First-principles data

We ran PBE on rhombohedral Ga1 In1 N2 in R3m, no. 160 and found that its unit cell volume (hexagonal axes) is 333.9 Å³, its number of formula units Z is 6 and its volume per atom is 13.91 Å³.
When fluorite CaF2 is calculated with rSCAN, the unit cell volume (Z = 4) is 158.8 Å³ and the volume per atom is 13.24 Å³.
We ran r2SCAN on monoclinic Fe1 Li2 Ni1 O4 in P21, no. 4 and found that its unit cell volume is 171.7 Å³ and its number of formula units Z is 2.
When orthorhombic Rh1 V1 in Cmmm, no. 65 is calculated with r2SCAN, the unit cell volume (16 atoms) is 217.1 Å³ and the volume per atom is 13.57 Å³.
We ran HSE06+D3 on rhombohedral In2 S5 Zn2 in R3m, no. 160 and found that its unit cell volume (hexagonal axes) is 575.1 Å³ and its number of formula units Z is 3.
When tetragonal B2 Co5 Ge1 Zn2 in P4/mbm, no. 127 is calculated with r2SCAN, the unit cell volume is 202.2 Å³ and the number of atoms in the cell is 20.
We ran PET-OMat-S (machine-learned potential) on ScAgSnS4 in Imma and found that its unit cell volume is 636.1 Å³ and its number of formula units Z is 4.
When tetragonal As3 Mn1 O20 V4 in P-4, no. 81 is calculated with r2SCAN+rVV10, the unit cell volume is 320.9 Å³, the number of atoms in the cell is 28 and the volume per atom is 11.46 Å³.
When orthorhombic Au4 Pt2 Rh3 in Fmm2, no. 42 is calculated with PBEsol, the unit cell volume (36 atoms) is 554.7 Å³.
When orthorhombic O5 Sr1 Ti2 in Cmcm, no. 63 is calculated with r2SCAN, the unit cell volume is 443.8 Å³ and the number of formula units Z is 4.
When trigonal N1 O1 Sb1 in P32, no. 145 is calculated with PBEsol, the unit cell volume (9 atoms) is 149.6 Å³ and the volume per atom is 16.62 Å³.
When hexagonal Ag2 Rb2 Se1 Te1 in P-6m2, no. 187 is calculated with PBEsol, the unit cell volume is 186.8 Å³ and the number of formula units Z is 1.
We ran vdW-DF3-opt2 on γ-MgH2 and found that its unit cell volume (12 atoms) is 119.1 Å³.
When orthorhombic Ga1 K4 N4 Nb1 in Pban, no. 50 is calculated with PBEsol, the unit cell volume is 361.8 Å³ and the number of atoms in the cell is 20.
When orthorhombic Ca1 Ga1 Pt1 in Pnma, no. 62 is calculated with r2SCAN, the unit cell volume (12 atoms) is 237.6 Å³ and the volume per atom is 19.80 Å³.
We ran r2SCAN on orthorhombic B4 Ir4 La1 Lu1 N2 in Cmmm, no. 65 and found that its unit cell volume (Z = 2) is 298.6 Å³ and its volume per atom is 12.44 Å³.
When trigonal Hf1 Se1 Te1 in P3m1, no. 156 is calculated with PBE+D3(BJ), the unit cell volume is 79.68 Å³ and the number of formula units Z is 1.
When Na12Li3Nb4O16 in I-43m is calculated with r2SCAN, the unit cell volume (Z = 2) is 782.6 Å³.
We ran MACE-MPA-0 (machine-learned potential) on Ti2Co3Ga in R-3m and found that its unit cell volume (hexagonal axes) is 233.2 Å³ and its number of formula units Z is 3.
When CsCl-type ScRh is calculated with PET-OMAD-S (machine-learned potential), the unit cell volume (Z = 1) is 32.25 Å³ and the volume per atom is 16.13 Å³.
When Ca2NpO5 in Cmcm is calculated with r2SCAN, the unit cell volume (32 atoms) is 526.7 Å³ and the volume per atom is 16.46 Å³.
When RhCoNi2Pt2 in Cm is calculated with PBEsol, the unit cell volume (12 atoms) is 152.7 Å³.
When Li2HfSSe2 in C2/m is calculated with WC, the unit cell volume (24 atoms) is 492.7 Å³ and the volume per atom is 20.53 Å³.
We ran HSE06 on cubic Ca3 Cu12 Mg1 O16 in Fm-3, no. 202 and found that its unit cell volume is 1352 Å³, its number of atoms in the cell is 128 and its volume per atom is 10.56 Å³.
When ZnGeO2 in P4/nmm is calculated with rev-vdW-DF2, the unit cell volume (8 atoms) is 108.9 Å³ and the volume per atom is 13.61 Å³.
We ran HSEsol on orthorhombic Ca2 Cu2 In1 in Immm, no. 71 and found that its unit cell volume is 221.6 Å³, its number of formula units Z is 2 and its volume per atom is 22.16 Å³.
When Ti2TaWN2 in P4mm is calculated with PET-MAD-S 1.6 (machine-learned potential), the unit cell volume is 73.42 Å³ and the number of formula units Z is 1.
When tetragonal Al1 Au1 Zr2 in I4/mmm, no. 139 is calculated with SCAN+rVV10, the unit cell volume (Z = 2) is 150.2 Å³ and the volume per atom is 18.78 Å³.
We ran PET-MAD-S 1.6 (machine-learned potential) on orthorhombic Ag1 Au7 in Pmmm, no. 47 and found that its unit cell volume is 142.1 Å³ and its number of formula units Z is 1.
We ran PBEsol on PtPb4 in P4/nbm and found that its unit cell volume is 265.1 Å³, its number of formula units Z is 2 and its volume per atom is 26.51 Å³.
We ran r2SCAN+rVV10 on tetragonal As1 Po2 Si1 Zr2 in P-4m2, no. 115 and found that its unit cell volume (6 atoms) is 147.9 Å³.
We ran r2SCAN on orthorhombic Ca3 Se5 Si1 in Pnma, no. 62 and found that its unit cell volume is 1034 Å³ and its number of atoms in the cell is 36.